Simulation summary

We ran PBEsol on Cs2LiAlCl6 (Fm-3m) (at 1 GPa) and found that its volume is 23.9 Å³ per atom.

We ran r2SCAN on Y2Ir3Al9 (Cmcm, #63) and found that its unscreened plasma energy of free electrons is 3.39 eV, its least unscreened plasma energy over polarisations is 2.38 eV, its lowest plasmon is 17.77 eV, its sunlight absorbed by an opaque piece is 53 %, its daylight through a 10 nm film is 23 % and its width of hyperbolic range is 0.00 eV.